Calculated properties

formula	space group	case	method	remark	result	experimental value
Hf2Fe3Sn	P63/mmc	-	r2SCAN	-	mean Bader charge (Hf) 1.30 e; mean Bader charge (Fe) -0.58 e; mean Bader charge (Sn) -0.86 e	-
tetragonal ordered AgGa₀.₅Al₀.₅S₂	I4̄	Ga antisite on the Ag site (Ga_{Ag}), Wyckoff site 2a, (x, y, z) = (0, 0, 0), atomic chemical potentials minimizing the defect formation energy	r2SCAN with HSE06 band edges	further charges may be stable	formation energy with Fermi level in mid gap 1.34 eV	-
orthorhombic MgGe₂S₂Se	Immm	-	r2SCAN	-	calculated band gap 0.81 eV	-
hcp argon	-	-	rVV10	-	mean electron effective mass 0.54 electron masses	Ar (solid, Fm-3m): electron mass = 0.5 m_e (from Wannier series of Xe impurity, impurity exciton spectra)
tetragonal KAlSiO₄	I4̄	-	vdW-DF-cx	-	formation energy -2.82 eV per atom	KAlSiO4 (kalsilite, P63): formation enthalpy = -2114.5 kJ/mol (298 K)
enargite-type copper selenophosphate	-	Mg substitutional on Cu (Mg_{Cu}), Wyckoff site 2a, (x, y, z) = (0, 0.15, 0), atomic chemical potentials minimizing the defect formation energy	r2SCAN with HSE06 band edges	further charges may be stable	formation energy with Fermi level at valence band top (charge +1) 0.52 eV	-
rock-salt strontium monosulfide	Fm3̄m	-	LDA	-	calculated smallest direct gap 2.770 eV	smallest direct gap = 4.83 eV (NaCl type, single crystal, 2 K, direct gap at X point)
cubic Pd₃TlH	Pm3̄m	electrons	r2SCAN + spin-orbit coupling	The undoped crystal's own electrons and holes change the coefficient by 10 μV/K or more up to 10²¹ per cm³ at 300 K, up to 10²¹ at 600 K and up to 10²¹ at 900 K, and the second set's often at heavier doping and lower temperature too. Those values, of which some even have their sign reversed, hang on the overlap, and on giving electrons and holes the same relaxation time. r2SCAN can close a real gap. HSE06 gives these bands no gap	Seebeck coefficient at 300 K (doping 1e+18 per cm³) 9 μV/K; Seebeck coefficient at 300 K (doping 1e+19 per cm³) 8 μV/K; Seebeck coefficient at 300 K (doping 1e+20 per cm³) 8 μV/K; Seebeck coefficient at 300 K (doping 1e+21 per cm³) 7 μV/K	-
tetragonal HfFe₂Si₂	I4/mmm	-	r2SCAN	-	wavelength (dip in reflectance) 700 nm; reflectance (dip in reflectance) 53 %	-
211 MAX phase Nb₂AlC	-	dilute N substitutional on C (N_{C})	r2SCAN	with a chemical potential of -1.0 eV for the replaced atom	heat of solution from its element -1.87 eV	-
Ba2PbSbO6	R-3	-	r2SCAN	-	volume 15.5 Å³ per atom	-
orthorhombic LiBaLaTe₃	Cmcm	-	r2SCAN	-	r2SCAN gap without the coupling 1.52 eV	-
monoclinic K₃Cd₂SbO₆	C2/m	self-trapped electron	r2SCAN	no self-trapped carrier was found	trapping energy 0.00 eV	-
trigonal FrLi₃S₂	P3̄m1	-	r2SCAN	-	lowest optical phonon at the zone centre (negative if imaginary) -36.77 cm⁻¹; mean electronic relative permittivity 2.776; long-wavelength refractive index (mean over directions) 1.666; birefringence (extraordinary less ordinary index) -0.047	-
monoclinic Li₅CmO₅	C2/m	-	HSE06	-	calculated band gap 0.46 eV	-
hexagonal Zr₄GaSnN₂	P6̄m2	-	r2SCAN	-	field gradient Vzz (Ga) -16.0 ×10²¹ V/m²; field gradient's asymmetry (Ga) 0.00; quadrupole coupling size (Ga) 66.0 MHz; highest NQR line (Ga) 33.0 MHz; field gradient Vzz (Sn) -27.7 ×10²¹ V/m²; field gradient's asymmetry (Sn) 0.00	-
MnRh2Ga	Fm-3m	(110) surface, 6.3 Å film	HSE06	-	work function 4.61 eV	-
monoclinic Tl₃Bi₂I₉	P2₁/c	-	r2SCAN+rVV10	-	electrons per atom (filled shells, Tl 6s) 2.0; band centre from the valence band top (filled shells, Tl 6s) -3.83 eV; electrons per atom (filled shells, Tl 6p) 1.0; electrons per atom (filled shells, Bi 6s) 2.0; band centre from the valence band top (filled shells, Bi 6s) -10.23 eV; electrons per atom (filled shells, Bi 6p) 2.3	-
trigonal Zr₃RuZn₂	P3̄m1	-	r2SCAN	-	nearest neighbours (Zr–Zn) 2.84 Å; nearest neighbours (Zr–Ru) 2.86 Å	-
monoclinic La₈Cu₂Zn	C2/m	-	r2SCAN	-	reflectance (450 nm) 66 %; reflectance (550 nm) 68 %; reflectance (633 nm) 68 %; reflectance (650 nm) 68 %	-
Heusler HfPd₂In	-	-	PET-OMAD-S (machine-learned potential)	-	lowest optical phonon at the zone centre (negative if imaginary) 91.34 cm⁻¹	-
film of cubic SrS(100) on cubic InP(100)	-	-	r2SCAN+rVV10 with HSE06 band edges	-	valence offset (film less substrate) -1.23 eV; conduction offset (film less substrate) 0.80 eV	-
orthorhombic CrSiAsO	Pmc2₁	-	r2SCAN	-	energy above hull 439 meV/atom; cohesive energy 4.37 eV/atom; density 4.45 g/cm³	-
orthorhombic ZrTa₂C₂	Immm	-	PBEsol	-	formation energy -0.75 eV per atom	-